Formula	Space group	Functional	Result
HgIn4Sb4S	R3m	TM	cell volume V (hexagonal axes, 30 atoms) 987.5 Å³; volume per atom 32.92 Å³
Hf3O	P6_322	r²SCAN	cell volume V (8 atoms) 135.8 Å³; volume per atom 16.98 Å³